Calculated properties

InGaS2 (P3m1, No. 156)
functional: MACE-MPA-0+D3(BJ) (machine-learned potential)
cell volume: 193.7 Å³
number of atoms in the cell: 8

CuBS2 (I-42d)
functional: DFT-r2SCAN
cell volume: 225.0 Å³
number of atoms in the cell: 16

NaScSe2 (P-3m1)
functional: mBEEF
cell volume: 93.37 Å³
number of formula units Z: 1

CdZn2Te3 (P63mc, No. 186)
functional: DFT-r2SCAN
cell volume (12 atoms): 368.8 Å³
volume per atom: 30.74 Å³

HfSnS4 (Imma)
functional: DFT-PBE
cell volume: 578.5 Å³
number of formula units Z: 4

AlB2-type zirconium diboride (P6/mmm, No. 191)
functional: DFT-PBE
cell volume: 30.85 Å³
number of formula units Z: 1
volume per atom: 10.28 Å³

Li2HgGeSe4 (I-42m, No. 121)
functional: r2SCAN+rVV10
cell volume (16 atoms): 386.7 Å³

Mg4TaO5 (I4/m)
functional: DFT-r2SCAN
cell volume (Z = 2): 196.8 Å³